Computed values

C6H14N2O9 (C2/c) by r²SCAN+rVV10 -> volume of the conventional unit cell (Z = 4) 1081 Å³
SnSSe (F-43m) by HSE -> volume of the conventional unit cell (Z = 16) 1219 Å³, volume per atom 25.39 Å³
Gd2NiPt (Fm-3m) by r²SCAN -> volume of the conventional unit cell 332.0 Å³, number of formula units Z 4
K2PbBrF6 (Fm-3m) by PET-MAD-S 1.6 (machine-learned potential) -> volume of the conventional unit cell (Z = 4) 907.1 Å³
La2Pt4In3 (Cmce) by r²SCAN -> volume of the conventional unit cell 775.8 Å³, number of atoms in the cell 36
VTa3 (P4/mmm) by HSE12 -> volume of the conventional unit cell (4 atoms) 67.78 Å³, volume per atom 16.94 Å³
D019 MoIr3 by PET-MAD-S 1.6 (machine-learned potential) -> volume of the conventional unit cell (Z = 2) 115.8 Å³
Mg5ZnO6 (P4/mmm) by r²SCAN -> volume of the conventional unit cell 112.0 Å³, number of atoms in the cell 12, volume per atom 9.330 Å³
Ag5Sn (C2) by HSE -> volume of the conventional unit cell 222.9 Å³, number of formula units Z 2, volume per atom 18.57 Å³
Sc5HfLi4 (P4/mmm) by PET-OMat-S (machine-learned potential) -> volume of the conventional unit cell 216.1 Å³, number of atoms in the cell 10
AuS2Br (C2221) by PET-OMat-S+D3(BJ) (machine-learned potential) -> volume of the conventional unit cell 414.7 Å³, number of atoms in the cell 16
Mn2Cm2O7 (Fd-3m) by r²SCAN+U -> volume of the conventional unit cell (88 atoms) 1039 Å³, volume per atom 11.81 Å³